First-principles data

We ran MACE-MPA-0 (machine-learned potential) on hexagonal Cu₂SSe in #187 and found that its unit cell volume is 64.11 Å³ and its number of atoms in the cell is 4. We ran r2SCAN meta-GGA on orthorhombic TiIrGe in #62 and found that its unit cell volume (Z = 4) is 182.8 Å³. When orthorhombic Hf₂Ti₂CN₃ in #25 is calculated with GGA-PBEsol, the unit cell volume is 84.90 Å³, the number of atoms in the cell is 8 and the volume per atom is 10.61 Å³. We ran r2SCAN meta-GGA on Hf5ZrN3 in C2/m and found that its unit cell volume is 557.6 Å³ and its number of formula units Z is 4.